First-principles data

According to r2SCAN, LaPtGa [No. 109] has a unit cell volume (Z = 4) of 281.6 Å³ and a volume per atom of 23.47 Å³.